Simulation summary

DFT (r2SCAN) predicts that Cu4O3 [I41/amd] has a rigidity modulus of 23 GPa and an E of 66 GPa.

DFT (r2SCAN) gives ordered CaSe₀.₂₅S₀.₇₅ [P2/c, #13] (remark: without LO-TO splitting) a highest optical phonon frequency at Γ of 275 cm⁻¹.

DFT-PBEsol gives GeRu₄TiZn₂ [P4/mmm, #123] a formation energy of -0.28 eV/atom.

DFT (r2SCAN) gives Cl₅CuNaSc [C2/c, #15] a formation energy of -1.87 eV/atom.

DFT (r2SCAN) gives Ag₅Au₄Zn₄ [I4/m, #87] an interband imaginary permittivity ε″ at 0.5 eV of 172, an interband imaginary permittivity ε″ at 0.75 eV of 57, an interband imaginary permittivity ε″ at 1 eV of 25, an interband imaginary permittivity ε″ at 1.25 eV of 14, an interband imaginary permittivity ε″ at 1.5 eV of 9.0 and an interband imaginary permittivity ε″ at 2 eV of 6.6.

DFT (r2SCAN) gives B₄Eu₄F₂O₁₁ [C2/c, #15] a saturation magnetization of 1.27 T.

hybrid DFT (HSE06) predicts that Al₅Cu₂Ir₂Ni [Cm, #8] (ε_biax = -3% in the (010) plane) has a calculated energy gap of 0.00 eV.

r²SCAN+U+rVV10 gives Cl₆Fr₂V [I4/mmm, #139] a m_e* (DOS) of 1.8 m_e, an effective density of states at the conduction band edge at 300 K of 6.3e+19 cm⁻³, a spacing of the two lowest conduction bands in the spin channel of the CBM of 0.14 eV, a separation between E_c↑ and E_c↓ of 0.82 eV, an effective hole mass of 7.0 m_e and a density of states effective mass of holes of 5.6 m_e.

r²SCAN+U predicts that thallium purple bronze Mo₆O₁₇Tl has a magnetic moment per atom of 0.00 μB per atom.

r²SCAN+rVV10 with HSE06 band edges gives P-3m1 Ge2As2Te5(0001) on Fm-3m SrO(100) a ΔE_v (Ge₂As₂Te₅ relative to SrO) of 0.714 eV and a ΔE_c (Ge₂As₂Te₅ relative to SrO) of -3.61 eV.

r²SCAN+rVV10 gives Ta₂Te₅ [Pmm2, #25] a magnetic moment per atom of 0.00 μB per atom.

vdW-DF3-opt1 gives BaGe₂PdRh [I4̄m2, #119] (using the BaCoRhGe₂ cell parameters) an electronic density of states near the Fermi level (within about 0.2 eV) of 0.641 states/eV per atom.

the study of a defect (r²SCAN, along one configuration coordinate) gives chromium replacing tin in O₁₂SnV₄ [C2, #5] a full width at half-maximum (FWHM) of the defect-related PL band at 300 K of 0.57 eV and a total Huang-Rhys (HR) factor of the defect centre of 5.9.

r²SCAN+rVV10 gives R-3m BaNiF6(11-20) on P21/c NdCuS2(001) a W_sep of 1.61 J/m2, a shortest nearest-neighbour distance across the interface of 2.15 Å and an interface dipole (ID) of 1.61 eV.

r²SCAN+rVV10 gives P₂PdRb₂ [Cmcm, #63] (temp. 300 K) a median group speed of heat-carrying modes in the direction of poorest heat conduction of 1.3 km s⁻¹ and a median lifetime of the phonons responsible for heat conduction along the hardest heat-flow direction of 8.2 ps.

DFT (r2SCAN) predicts that the (110) facet of spinel magnesium scandium selenide (half a layer of Se termination above half a layer of Sc, half a layer of Se and MgScSe₂) has a γ_surf of 0.80 J/m2.

r²SCAN+rVV10 predicts that C3H11N6O3PS2 [P-1] has a principal component of the electric field gradient at the phosphorus site of -4.84 ×10²¹ V/m² and an EFG asymmetry (P) of 1.

DFT (r2SCAN) predicts that Mg₂PdSc [F4̄3m, #216] has a plasma energy of 4.38 eV, an rms band velocity at the Fermi level of 4.34 ×10⁵ m/s and a λ × ρ_0 of 11.7 ×10⁻¹⁶ Ω m².

DFT (r2SCAN) predicts that ZrCuSiAs-type AsLaMnO [P4/nmm, #129] (temp. 300 K) has a cubic anharmonic force as a percentage of the harmonic force at classical thermal displacements of 17, a percentage of the inverse lifetime of heat-carrying phonons due to four-phonon collisions of 6 and a wave-like tunneling share of κ_L in percent of 1.

hybrid DFT (HSE06) predicts that boron replacing carbon in 3C-silicon carbide (remark: shallow levels aren't counted) has a max. stable charge state of 1 e and a lowest charge at which the defect is stable of -1 e.

PBE0 gives silicon replacing lanthanum adjacent to zirconium replacing lanthanum in A-lanthana (remark: the host may rearrange around Si_La–Zr_La(0); the host may rearrange around Si_La–Zr_La(-2)) a (0/-2) defect level above the top of the valence band of 5.16 eV.

DFT (r2SCAN) predicts that VRuRh [P3m1] has a Fermi-level DOS projected onto V 3d orbitals (per eV per V atom) of 0.74, a Fermi-level DOS projected onto Ru 4d orbitals (per eV per Ru atom) of 0.29 and a Fermi-level DOS projected onto Rh 4d orbitals (per eV per Rh atom) of 0.42.

r²SCAN+U gives Ba₂MnO₆Sc [Fm3̄m, #225] an atomic volume of 13.1 Å^3/atom.

DFT (r2SCAN) gives Nb₃WZr₂ [R3̄m, #166] (remark: metallic, and in good metals electrons carry most of the heat) a B/G of 4.07, a longitudinal acoustic velocity of 4.85 km s⁻¹, a transverse sound velocity of 2.09 km s⁻¹, a Debye-averaged speed of sound of 2.36 km s⁻¹, a Θ_D of 260 K and a κ_ph,min of 0.69 W m⁻¹ K⁻¹.